* C$_3$H$_3$N$_3$S$_3$ (space group P$\bar{1}$): HSE06+D3(BJ) calculated bandgap 3.02 eV
* Pd$_6$PtSi (space group R$\bar{3}$): r2SCAN shear elastic modulus 33.1 GPa, elastic modulus 93.2 GPa, Poisson's ratio ν 0.41, volumetric mass density 11.8 g/cm³, hydrostatic bulk modulus 172 GPa, universal anisotropy index A^U 0.98
* cubic Laves phase YbPt$_2$: r2SCAN real part of the dielectric function at 633 nm -2.9, absorptive part ε$_2$ of the complex permittivity for 633 nm light 16
* FeBP amorphous alloy (atomic ratio Fe:B:P = 81:10:9): r2SCAN (remark: a learned potential made the glass) specific mass 7.24 g/cm³
* LaRhPt (space group Imma): PBEsol (remark: without LO-TO splitting) highest-frequency Γ mode without LO–TO splitting 235 cm-1
* ZnIn$_6$Sn$_2$ (space group C2/m): r2SCAN interband contribution to ε$_2$ at 0.5 eV 246, interband contribution to ε$_2$ at 0.75 eV 152, interband contribution to ε$_2$ at 1 eV 81, interband contribution to ε$_2$ at 1.25 eV 52, interband contribution to ε$_2$ at 1.5 eV 38, interband contribution to ε$_2$ at 2 eV 17
* strontium fluorapatite (Sr$_5$(PO$_4$)$_3$F): r2SCAN electron polaron coupling constant α 3.38, binding energy of the electron polaron 162 meV, e⁻ polaron eff. mass 1.0 m0, effective LO phonon energy ħω_LO 46 meV
* Pd$_2$Pt$_3$Ge$_2$ (space group C2/m): r2SCAN mean Bader charge on palladium atoms -0.03 e, mean Bader charge on platinum atoms -0.43 e, mean Bader charge on germanium atoms 0.67 e
* Ti$_3$Ag (space group P4/mmm): rMS-RPBEl D(E) averaged from about 0.2 eV below to about 0.2 eV above E$_F$ 1.025 states/eV per atom, mean magnitude of the group velocity on the Fermi surface 1.928 10⁵ m/s
* Ni$_2$Pd (space group Fd$\bar{3}$m): r2SCAN largest atomic magnetic moment 0.78 μ_B, spontaneous magnetization 0.51 T, magnitude of the spin polarization at the Fermi level 81 %, E(lowest non-FM order) − E(FM) 34 meV per magnetic atom
* NaSrP3O9 (space group P-1): r2SCAN E_above_hull 0.0 meV per atom, cohesion energy 5.38 eV per atom, volumetric mass density 3.13 g/cm³
* HfGa$_2$ (space group I4$_1$/amd), p-type carriers: r2SCAN + SOC (remark: The undoped crystal's own electrons and holes change the coefficient by 10 μV/K or more up to 10²¹ per cm³ at 300 K, up to 10²¹ at 600 K and up to 10²¹ at 900 K, and the second set's often at heavier doping and lower temperature too. Those values hang on the overlap, and on giving electrons and holes the same relaxation time. HSE06 gives these bands no gap) maximum PF/τ at 900 K 4.9 ×10¹⁰ W/(m K² s)
* PdP$_2$S$_6$ (space group C2), 2D slab, layer count 1: HSE06+BSE binding energy E$_{bind}$ of the lowest momentum-direct exciton 0.643 eV, lowest bright exciton energy 1.179 eV
* Cs$_2$In$_3$ (space group I4/mmm): HSE06 + SOC intrinsic carrier concentration n$_i$ at T = 300 K 6.3e+17 per cm³, intrinsic carrier concentration n$_i$ at T = 600 K 8.1e+18 per cm³, intrinsic carrier concentration n$_i$ at T = 900 K 2.6e+19 per cm³
* Al$_2$PSb (space group R3m), lattice fixed to that of Ga$_2$PSb: WC calculated bandgap 0.33 eV
* LiScVO$_4$ (space group Imma): HSE06 calculated bandgap 2.62 eV